DFT results

[GGA-PBEsol] BeMg2SeTe2 (space group #8): cell volume V = 649.7 Å³, number of atoms in the cell = 24, volume per atom = 27.07 Å³